DFT results

MgLaAg2Al (space group I-4m2), on the lattice of MgLaCu2Al by PET-OMat-S (machine-learned potential) -> lowest optical phonon at the zone centre (negative if imaginary) 93.50 cm⁻¹
KCaBe₂(BO₃)₂F (space group P3̄1c, trigonal), conduction electrons by HSE06 with spin–orbit coupling -> highest power factor over relaxation time (300 K) 3.2 ×10¹⁰ W/(m K² s)